Computed values

HSE06 hybrid DFT predicts that SnSO in P21212 has a density of states within about 0.4 eV of the Fermi energy of 0.040 states/eV per atom.